DFT results

1. Sr-In-Al compound Sr3In2Al2 [C2/m, no. 12]: r2SCAN spectral width of the hyperbolic regime 0.26 eV, ⟨ε_2^inter⟩ (800–2500 nm) 23
2. ordered LaIn0.8Al0.2 [P4/mmm, no. 123]: r2SCAN spectral width of the hyperbolic regime 0.00 eV, ⟨ε_2^inter⟩ (800–2500 nm) 40